First-principles data

We ran r²SCAN with HSE06 band edges on an interstitial H atom (Hᵢ) in orthorhombic BeSnAsP (I2₁2₁2₁, orthorhombic) (at the allowed chemical potentials that minimize its formation energy) and found that its formation energy ΔEf with the Fermi level at the center of the bandgap is 1.79 eV.
When N incorporated on the S sublattice (N(S)) in monoclinic MgPSeS₂ (C2/m, monoclinic) (at the allowed chemical potentials that minimize its formation energy) is calculated with r²SCAN+rVV10 with HSE06 band edges (remark: further charges may be stable), the formation energy ΔEf with the Fermi level at the center of the bandgap is 1.59 eV.
We ran r²SCAN with HSE06 band edges on C incorporated on the O sublattice (C(O)) in orthorhombic Ag₂SiO₃ (P2₁2₁2₁, orthorhombic) (4a site (0.2, 0.65, 0.71), in equilibrium with the host's decomposition products) and found that its formation energy ΔEf with the Fermi level at the center of the bandgap is 9.46 eV.
We ran r²SCAN with HSE06 band edges on Al incorporated on the Mg sublattice (Al(Mg)) in LiNbO3-type MgSnO₃ (at the allowed chemical potentials that minimize its formation energy) and found that its formation energy ΔEf with the Fermi level at the center of the bandgap is -0.80 eV.